Simulation summary

We ran DFT (r2SCAN) on Ba4Fe2Se4I5 [I4/m] (remark: with a line 98% as strong at 94 cm⁻¹) and found that its frequency ω of the phonon with the highest infrared intensity is 76 cm-1.